CdSnBi2 in #59 by DFT-PBEsol => unit cell volume 227.6 Å³, number of atoms in the cell 8
CaBaZr2O6 in #38 by rigid-ion Morse (force field) => unit cell volume 285.0 Å³, number of atoms in the cell 20, volume per atom 14.25 Å³
Na6GeSe in #187 by DFT (LDA) => unit cell volume (Z = 1) 202.1 Å³
Ga3PAs2 in #44 by GFN1-xTB (tight binding) => unit cell volume (12 atoms) 281.3 Å³
SbSe2 in #12 by r2SCAN+rVV10 => unit cell volume 320.8 Å³, number of formula units Z 4
Cs2CuAgO2 in Fmmm by DFT (LDA) => unit cell volume 1149 Å³, number of atoms in the cell 48
ZnMnS2 in #156 by DFT (r2SCAN) => unit cell volume 408.2 Å³, number of atoms in the cell 20
Tl3CrMoCl9 in #160 by DFT (r2SCAN) => unit cell volume (hexagonal axes) 1114 Å³, number of atoms in the cell 42
wurtzite ZnO in P63mc by CHGNet 0.3.0 (machine-learned potential) => unit cell volume (4 atoms) 49.60 Å³, volume per atom 12.40 Å³
PuVCl5 in #11 by r2SCAN+U+rVV10 => unit cell volume 359.7 Å³, number of atoms in the cell 14
mercury(II) telluride (HgTe) in #220 by DFT (r2SCAN) => unit cell volume (Z = 12) 823.4 Å³
Ga4Bi3As in #121 by r2SCAN+rVV10 => unit cell volume 464.0 Å³, number of atoms in the cell 16
CaIrO4 in #43 by DFT (r2SCAN) => unit cell volume (48 atoms) 601.0 Å³, volume per atom 12.52 Å³
NiSi3 in #221 by DFT (r2SCAN) => unit cell volume (Z = 3) 166.9 Å³
Sr5Ta2V2O15 in #164 by PBE+U => unit cell volume (24 atoms) 311.5 Å³
NaLiRaSnSe4 in I-4 by DFT-PBEsol => unit cell volume (16 atoms) 455.1 Å³, volume per atom 28.44 Å³
niobia (Nb2O5) in #11 by PET-OMat-S+D3(BJ) (machine-learned potential) => unit cell volume (Z = 2) 181.4 Å³
Pt2PN3 in #4 by DFT (r2SCAN) => unit cell volume (12 atoms) 132.0 Å³
L11 NiCu in #166 by DFT-PBEsol => unit cell volume (hexagonal axes) 64.96 Å³, number of atoms in the cell 6, volume per atom 10.83 Å³
WN2 in P6422 by hybrid DFT (HSE06) => unit cell volume 185.7 Å³, number of formula units Z 3, volume per atom 20.63 Å³
Ti2Ru4PtAl3 in #160 by DFT (LDA) => unit cell volume (hexagonal axes, 30 atoms) 403.9 Å³
Mo2ReSe6 in #8 by rVV10 => unit cell volume (18 atoms) 381.6 Å³
LaNi4Ga in P-6m2 by DFT (r2SCAN) => unit cell volume 88.26 Å³, number of atoms in the cell 6
Li3Sb in P4/mmm by DFT (LDA) => unit cell volume 69.56 Å³, number of atoms in the cell 4, volume per atom 17.39 Å³